formula  symmetry  functional  result
Ta$_4$CoNi  #67  EAM (force field)  unit-cell volume 373.9 Å³; number of atoms in the cell 24
B$_5$PN$_2$Sb$_2$  #44  mBEEF  unit-cell volume 228.7 Å³; number of formula units Z 2
CdC2N2S2  C2/c  PBEsol  unit-cell volume (Z = 4) 520.8 Å³
Ga$_3$O$_3$N  #44  r2SCAN  unit-cell volume 288.4 Å³; number of atoms in the cell 28
ZrAuB  Cmcm  r2SCAN  unit-cell volume (12 atoms) 173.0 Å³; volume per atom 14.42 Å³
CoNiCu6  Cmmm  EAM (force field)  unit-cell volume 194.3 Å³; number of formula units Z 2; volume per atom 12.14 Å³
PtNiSi  #216  MACE-MPA-0 (machine-learned potential)  unit-cell volume (Z = 4) 169.4 Å³
K$_3$NdV$_2$O$_8$  #11  PBE+U  unit-cell volume (28 atoms) 468.4 Å³; volume per atom 16.73 Å³
La$_3$Ni$_2$  #148  BLYP  unit-cell volume (hexagonal axes, 45 atoms) 1204 Å³
K2PbSi3O9  P63/m  r2SCAN  unit-cell volume 428.1 Å³; number of formula units Z 2
KReBr$_6$  #148  PBEsol  unit-cell volume (hexagonal axes) 765.8 Å³; number of atoms in the cell 24
HoFe3C2  P6/mmm  PBEsol  unit-cell volume (Z = 1) 59.33 Å³; volume per atom 9.889 Å³
CaCu$_2$Sn$_2$  #129  SevenNet-0 (machine-learned potential)  unit-cell volume 215.4 Å³; number of atoms in the cell 10; volume per atom 21.54 Å³
Pt$_3$TeS$_3$Se$_2$  #156  r²SCAN+D3(BJ)  unit-cell volume 180.4 Å³; number of atoms in the cell 9; volume per atom 20.05 Å³
HfAs  #63  PBEsol  unit-cell volume 451.6 Å³; number of atoms in the cell 24; volume per atom 18.82 Å³
USc2C3  Immm  r2SCAN  unit-cell volume (12 atoms) 165.2 Å³; volume per atom 13.77 Å³
Fe2CuTlSe2S2  I-4m2  r2SCAN  unit-cell volume 352.5 Å³; number of atoms in the cell 16
KSb$_5$O$_{12}$  #160  r2SCAN  unit-cell volume (hexagonal axes, Z = 3) 826.2 Å³
AgNiHfO$_4$  #74  PBE+U  unit-cell volume 359.0 Å³; number of formula units Z 4
ScRu$_2$Sn  #225  r²SCAN+rVV10  unit-cell volume (16 atoms) 257.3 Å³; volume per atom 16.08 Å³
KNiInCl$_6$  #149  r²SCAN+U+rVV10  unit-cell volume (9 atoms) 239.8 Å³
Ac$_3$AsS$_2$  #139  r2SCAN  unit-cell volume 361.2 Å³; number of formula units Z 2
VSi  #65  PBE  unit-cell volume (Z = 2) 52.03 Å³; volume per atom 13.01 Å³
rock salt HfN  -  LAK  unit-cell volume 94.15 Å³; number of atoms in the cell 8
In2Sb  P63/mmc  TM  unit-cell volume 154.5 Å³; number of atoms in the cell 6
Rb2NiCl5  I4mm  r²SCAN+rVV10  unit-cell volume 452.5 Å³; number of atoms in the cell 16
MnCo2Sn  Fm-3m  r²SCAN+rVV10  unit-cell volume (16 atoms) 208.5 Å³; volume per atom 13.03 Å³
In2CoNi9  P4/mmm  PBEsol  unit-cell volume 141.6 Å³; number of formula units Z 1
LaIr$_2$Zn$_2$  #139  PBEsol  unit-cell volume 180.7 Å³; number of atoms in the cell 10; volume per atom 18.07 Å³
C$_8$H$_4$Cl$_2$N$_2$  #15  rVV10  unit-cell volume 759.2 Å³; number of formula units Z 4
Hf$_2$Rh$_5$Ir  #55  r2SCAN  unit-cell volume 241.1 Å³; number of formula units Z 2
V12Mo2SiGe  Fm-3  vdW-DF2  unit-cell volume 924.0 Å³; number of formula units Z 4; volume per atom 14.44 Å³